{"compound": "ordered CdW0.5Mo0.5N2", "space_group": "P-6m2", "method": "PBEsol+DMFT", "electronic heat capacity coefficient γ [mJ/(mol K²)]": 0.832}
{"compound": "Rh5Cr3", "space_group": "Amm2", "method": "PBEsol+DMFT", "electronic heat capacity coefficient γ [mJ/(mol K²)]": 58.592}
{"compound": "Hf5NbAu2", "space_group": "P-4m2", "method": "PBEsol+DMFT", "electronic heat capacity coefficient γ [mJ/(mol K²)]": 16.800}
{"compound": "ordered MgS0.5Se0.5", "space_group": "R-3m", "method": "PBEsol", "lowest optical phonon at the zone centre (negative if imaginary) [cm⁻¹]": 136.2, "mean linear thermal expansion coefficient at 300 K [10⁻⁶/K]": 15.85, "thermal expansion coefficient across the c axis at 300 K [10⁻⁶/K]": 16.13, "thermal expansion coefficient along the c axis at 300 K [10⁻⁶/K]": 15.29, "mean Grüneisen parameter at 300 K": 1.669, "heat capacity at constant pressure at 300 K [J/(mol K)]": 47.24}
{"compound": "GaCaB3O7", "space_group": "Cmme", "method": "r2SCAN", "vibrational entropy (50 K) [J/(mol K)]": 5, "vibrational entropy (100 K) [J/(mol K)]": 24, "vibrational entropy (200 K) [J/(mol K)]": 80, "vibrational entropy (298 K) [J/(mol K)]": 138, "vibrational entropy (600 K) [J/(mol K)]": 287, "vibrational entropy (1000 K) [J/(mol K)]": 422}
{"compound": "Sn4Pd6Y", "space_group": "P-6m2", "method": "r2SCAN", "energy above hull [meV/atom]": 45, "cohesive energy [eV/atom]": 4.42, "states at Fermi level [per eV per atom]": 0.55, "unenhanced Sommerfeld coefficient [mJ/(mol K²)]": 14.2, "density [g/cm³]": 9.52, "formation energy with spin-orbit coupling [eV/atom]": -0.621}
{"compound": "Nb2CaO6", "space_group": "C2/m", "method": "PET-OMAD-S (machine-learned potential)", "lowest optical phonon at the zone centre (negative if imaginary) [cm⁻¹]": 137.8, "mean linear thermal expansion coefficient at 300 K [10⁻⁶/K]": 7.516, "mean Grüneisen parameter at 300 K": 0.907, "heat capacity at constant pressure at 300 K [J/(mol K)]": 173.34, "entropy at 298.15 K [J/(mol K)]": 180.45, "experimental value": "Nb2CaO6 (Pbcn): heat capacity 171.8 J/(mol K) (298.15 K), standard entropy 167.3 J/(mol K) (298.15 K, low-temperature heat capacity)"}
{"compound": "CdAg", "space_group": "Pm-3m", "method": "r2SCAN", "energy above hull [meV/atom]": 0.0, "cohesive energy [eV/atom]": 2.03, "states at Fermi level [per eV per atom]": 0.25, "unenhanced Sommerfeld coefficient [mJ/(mol K²)]": 1.18, "density [g/cm³]": 9.78}
{"compound": "Co2FeAl", "space_group": "P4/mmm", "method": "r2SCAN", "energy above hull [meV/atom]": 31, "cohesive energy [eV/atom]": 4.79, "states at Fermi level [per eV per atom]": 0.21, "unenhanced Sommerfeld coefficient [mJ/(mol K²)]": 1.96, "density [g/cm³]": 7.33}
{"compound": "Li2Sn", "space_group": "Cmcm", "method": "r2SCAN", "energy above hull [meV/atom]": 6, "cohesive energy [eV/atom]": 2.55, "states at Fermi level [per eV per atom]": 0.16, "unenhanced Sommerfeld coefficient [mJ/(mol K²)]": 1.11, "density [g/cm³]": 3.94, "formation energy with spin-orbit coupling [eV/atom]": -0.408}
{"compound": "B2PN", "space_group": "I-42d", "method": "PET-OMAD-S (machine-learned potential)", "entropy at 298.15 K [J/(mol K)]": 29.560}
{"compound": "Ti2C", "space_group": "P42/mnm", "method": "PBEsol+DMFT", "electronic heat capacity coefficient γ [mJ/(mol K²)]": 5.331}
{"compound": "amorphous Ti45Ta38Ba17 oxide", "method": "r2SCAN+rVV10", "remark": "a learned potential made the glass", "vibrational entropy at 300 K [k_B per atom]": 2.47, "zero-point energy [meV/atom]": 70.0}
{"compound": "Hf3CN2", "space_group": "I4/mmm", "method": "r2SCAN", "lowest optical phonon at the zone centre (negative if imaginary) [cm⁻¹]": 130.3, "mean linear thermal expansion coefficient at 300 K [10⁻⁶/K]": 5.755, "mean Grüneisen parameter at 300 K": 1.739, "heat capacity at constant pressure at 300 K [J/(mol K)]": 118.26, "entropy at 298.15 K [J/(mol K)]": 129.24}
{"compound": "MnNi3Ga2", "space_group": "P4/mmm", "method": "r2SCAN", "energy above hull [meV/atom]": 56, "cohesive energy [eV/atom]": 4.15, "states at Fermi level [per eV per atom]": 0.47, "unenhanced Sommerfeld coefficient [mJ/(mol K²)]": 6.66, "density [g/cm³]": 8.50}
{"compound": "AuAg2GeSe4", "space_group": "I-4", "method": "r2SCAN+rVV10", "energy above hull [meV/atom]": 92, "cohesive energy [eV/atom]": 3.23, "states at Fermi level [per eV per atom]": 0.76, "unenhanced Sommerfeld coefficient [mJ/(mol K²)]": 14.24, "density [g/cm³]": 6.63, "formation energy with spin-orbit coupling [eV/atom]": -0.101}
{"compound": "Co21B6Sb2", "space_group": "Fm-3m", "method": "r2SCAN", "energy above hull [meV/atom]": 49, "cohesive energy [eV/atom]": 4.96, "states at Fermi level [per eV per atom]": 0.88, "unenhanced Sommerfeld coefficient [mJ/(mol K²)]": 60.0, "density [g/cm³]": 8.87, "formation energy with spin-orbit coupling [eV/atom]": -0.082}
{"compound": "RuSc3Si3", "space_group": "Pnma", "method": "r2SCAN", "energy above hull [meV/atom]": 0.0, "cohesive energy [eV/atom]": 5.55, "states at Fermi level [per eV per atom]": 0.44, "unenhanced Sommerfeld coefficient [mJ/(mol K²)]": 7.28, "density [g/cm³]": 4.44}
{"compound": "Pd6HfSb", "space_group": "P4/mmm", "method": "r2SCAN", "energy above hull [meV/atom]": 45, "cohesive energy [eV/atom]": 4.80, "states at Fermi level [per eV per atom]": 0.47, "unenhanced Sommerfeld coefficient [mJ/(mol K²)]": 8.88, "density [g/cm³]": 12.16, "formation energy with spin-orbit coupling [eV/atom]": -0.606}
{"compound": "trigonal V6C5", "method": "r2SCAN+DMFT at 600 K with a fixed double counting", "magnetic ions' share of the states at the poorer edge of the gap by DMFT, taken as 0 if there is no gap or a wide band sets it [%]": 0.00, "electronic heat capacity coefficient by DMFT [mJ/(mol K²)]": 13.9}
{"compound": "Bi5Sb7", "space_group": "Cm", "method": "r2SCAN+rVV10", "cohesive energy [eV/atom]": 2.70, "states at Fermi level [per eV per atom]": 0.016, "unenhanced Sommerfeld coefficient [mJ/(mol K²)]": 0.5, "density [g/cm³]": 8.00, "formation energy with spin-orbit coupling [eV/atom]": 0.020}
{"compound": "NbHfMg2N4", "space_group": "P2/m", "method": "r2SCAN", "energy above hull [meV/atom]": 72, "cohesive energy [eV/atom]": 5.84, "states at Fermi level [per eV per atom]": 0.22, "unenhanced Sommerfeld coefficient [mJ/(mol K²)]": 4.08, "density [g/cm³]": 7.23, "formation energy with spin-orbit coupling [eV/atom]": -1.423}
{"compound": "L21 AlCo2Nb", "system": "-1% uniaxial strain along [001]", "method": "PBEsol+DMFT", "electronic heat capacity coefficient γ [mJ/(mol K²)]": 25.612}
{"compound": "Sr2BiAlS5", "space_group": "Cmc21", "method": "r2SCAN", "vibrational entropy (50 K) [J/(mol K)]": 36.0, "vibrational entropy (100 K) [J/(mol K)]": 104.4, "vibrational entropy (200 K) [J/(mol K)]": 216.9, "vibrational entropy (298 K) [J/(mol K)]": 296.1, "vibrational entropy (600 K) [J/(mol K)]": 446.4, "vibrational entropy (1000 K) [J/(mol K)]": 558.9}
{"compound": "Sn3AsP2", "space_group": "I4/mmm", "method": "r2SCAN", "energy above hull [meV/atom]": 55, "cohesive energy [eV/atom]": 3.24, "states at Fermi level [per eV per atom]": 0.31, "unenhanced Sommerfeld coefficient [mJ/(mol K²)]": 4.44, "density [g/cm³]": 6.15, "formation energy with spin-orbit coupling [eV/atom]": 0.000}
{"compound": "ZnPtIrHf", "space_group": "I-4m2", "method": "r2SCAN", "energy above hull [meV/atom]": 0.0, "cohesive energy [eV/atom]": 6.06, "states at Fermi level [per eV per atom]": 0.26, "unenhanced Sommerfeld coefficient [mJ/(mol K²)]": 2.48, "density [g/cm³]": 16.73, "formation energy with spin-orbit coupling [eV/atom]": -0.887}
{"compound": "FePdP", "space_group": "P4/nmm", "method": "PBEsol+DMFT", "electronic heat capacity coefficient γ [mJ/(mol K²)]": 10.239}
{"compound": "Sr3Al2WO9", "space_group": "P-3m1", "method": "r2SCAN", "vibrational entropy (50 K) [J/(mol K)]": 15, "vibrational entropy (100 K) [J/(mol K)]": 66, "vibrational entropy (200 K) [J/(mol K)]": 183, "vibrational entropy (298 K) [J/(mol K)]": 285, "vibrational entropy (600 K) [J/(mol K)]": 508, "vibrational entropy (1000 K) [J/(mol K)]": 690}
{"compound": "Rh6LaGeAs3", "space_group": "P-6m2", "method": "r2SCAN", "energy above hull [meV/atom]": 0.0, "cohesive energy [eV/atom]": 5.25, "states at Fermi level [per eV per atom]": 0.50, "unenhanced Sommerfeld coefficient [mJ/(mol K²)]": 13.0, "density [g/cm³]": 10.03}
{"compound": "Pt9Cu2Au", "space_group": "P4/mmm", "method": "r2SCAN", "energy above hull [meV/atom]": 25, "cohesive energy [eV/atom]": 5.27, "states at Fermi level [per eV per atom]": 0.77, "unenhanced Sommerfeld coefficient [mJ/(mol K²)]": 21.7, "density [g/cm³]": 19.35, "formation energy with spin-orbit coupling [eV/atom]": -0.065}
{"compound": "PtTiSi2(010) surface", "space_group": "Pmn21", "system": "5.6 Å film", "method": "PBEsol+DMFT", "electronic heat capacity coefficient γ [mJ/(mol K²)]": 6.896}
{"compound": "a-Zr0.52Al0.24Si0.19Hf0.05O1.02N0.57", "method": "r2SCAN+rVV10", "remark": "a learned potential made the glass", "vibrational entropy at 300 K [k_B per atom]": 1.95, "zero-point energy [meV/atom]": 81.2}